Simulation summary

r2SCAN+U predicts that SmCrO4 (space group No. 98) has an electron DOS effective mass of 6.1 m_0, an effective density of states in the conduction band at 300 K of 3.8e+20 cm^-3, a gap to the next-higher conduction band in the same spin channel of 0.16 eV, an energy separation to the opposite-spin conduction band minimum of 0.64 eV, a hole effective mass mh* of 7.4 m_0 and a mdh* of 11 m_0.
DFT-r2SCAN predicts that low carnegieite (NaAlSiO4) has an electron DOS effective mass of 0.50 m_0, an effective density of states in the conduction band at 300 K of 8.7e+18 cm^-3, an energy difference between the first and second conduction bands of 0.70 eV, a hole effective mass mh* of 6.3 m_0, a mdh* of 5.8 m_0 and an effective valence band density of states (300 K) of 3.5e+20 cm^-3.
DFT-r2SCAN gives Ti3Pt4As4 (space group No. 121) an electron DOS effective mass of 1.1 m_0, an effective density of states in the conduction band at 300 K of 3e+19 cm^-3, an energy difference between the first and second conduction bands of 0.00 eV, a hole effective mass mh* of 0.95 m_0, a mdh* of 1.0 m_0 and an effective valence band density of states (300 K) of 2.7e+19 cm^-3.
DFT-r2SCAN gives Rb3RuOF5 (space group No. 107) an electron DOS effective mass of 23 m_0, an effective density of states in the conduction band at 300 K of 2.8e+21 cm^-3, a gap to the next-higher conduction band in the same spin channel of 0.00 eV, a hole effective mass mh* of 23 m_0, a mdh* of 13 m_0 and an effective valence band density of states (300 K) of 1.2e+21 cm^-3.
r2SCAN+U predicts that GdCu3Fe4O12 (space group No. 204) has an electron DOS effective mass of 28 m_0, an effective density of states in the conduction band at 300 K of 3.8e+21 cm^-3, a gap to the next-higher conduction band in the same spin channel of 0.00 eV, a hole effective mass mh* of 2.4 m_0, a mdh* of 5.3 m_0 and an effective valence band density of states (300 K) of 3.1e+20 cm^-3.